Crystal & Space group & System & Theory & Remark & Result \\
\hline
CrRhPt14 & P4/mmm & - & r²SCAN & - & states at Fermi level with spin-orbit coupling 1.41 per eV per atom; cohesive energy with spin-orbit coupling 5.14 eV/atom \\
monoclinic V2O3 & - & - & GW (G₀W₀@r2SCAN) & - & quasiparticle weight at valence top 0.62; quasiparticle weight at conduction bottom 0.65 \\
AgC3N2H6S & P-1 & free holes & HSE06 + SOC & - & Seebeck coefficient at 600 K (doping 1e+18 per cm³) 778 μV/K; Seebeck coefficient at 600 K (doping 1e+19 per cm³) 580 μV/K; Seebeck coefficient at 600 K (doping 1e+20 per cm³) 382 μV/K; Seebeck coefficient at 600 K (doping 1e+21 per cm³) 186 μV/K \\
KMgH3 & Pm-3m & - & r²SCAN & - & mean phonon frequency (K) 137 cm-1; mean phonon frequency (Mg) 244 cm-1; mean phonon frequency (H) 869 cm-1 \\
NbF4 & I4/mmm & T = 300 K & r2SCAN+rVV10 & - & lattice thermal conductivity (a) 5.7 W/(m K); lattice thermal conductivity (b) 5.7 W/(m K); lattice thermal conductivity (c) 1.8 W/(m K) \\
Nb4InB2S & P-6m2 & - & r²SCAN & - & states at the Fermi level per eV per atom of its element (Nb 4d) 0.52; states at the Fermi level per eV per atom of its element (In 5s) 0.016; states at the Fermi level per eV per atom of its element (In 5p) 0.18; states at the Fermi level per eV per atom of its element (B 2p) 0.057; states at the Fermi level per eV per atom of its element (S 3p) 0.043 \\
bilayer with W0.5Mo0.5Te2 on top of PtSTe & - & - & r2SCAN+rVV10 with HSE06 band edges & - & electron barrier from the lower sheet into the upper 0.055 eV \\
half-Heusler LiAlGe & - & free holes & r2SCAN + SOC & The undoped crystal's own electrons and holes change the coefficient by 10 μV/K or more up to 10¹⁸ per cm³ at 300 K, up to 10¹⁹ at 600 K and up to 10²⁰ at 900 K, and the second set's often at heavier doping and lower temperature too. Those values hang on the gap, and on giving electrons and holes the same relaxation time. r2SCAN usually makes a gap too narrow. HSE06 gives these bands a gap of 0.35 eV & Seebeck coefficient at 900 K (doping 1e+18 per cm³) 26 μV/K; Seebeck coefficient at 900 K (doping 1e+19 per cm³) 103 μV/K; Seebeck coefficient at 900 K (doping 1e+20 per cm³) 217 μV/K; Seebeck coefficient at 900 K (doping 1e+21 per cm³) 86 μV/K \\